Calculated properties

We ran OFR2 on SrCa3O4 (Pm-3m) and found that its mixing energy relative to SrO and CaO in the Fm-3m structure is 43.40 meV per atom.